* AlAs/Al<sub>0.875</sub>In<sub>0.125</sub>As, strained to GaP<sub>0.5</sub>Sb<sub>0.5</sub> (001): HSE06 with spin–orbit coupling electron barrier from the first layer into the second 0.095 eV, hole barrier from the first layer into the second -0.052 eV, calculated first layer's gap 1.822 eV, calculated second layer's gap 1.866 eV
* CuBa<sub>2</sub>P<sub>2</sub> (C2/m, no. 12): r2SCAN+rVV10 field gradient Vzz (Cu) 10.3 ×10²¹ V/m², field gradient's asymmetry (Cu) 0.21, quadrupole coupling size (Cu) 54.9 MHz, highest NQR line (Cu) 27.7 MHz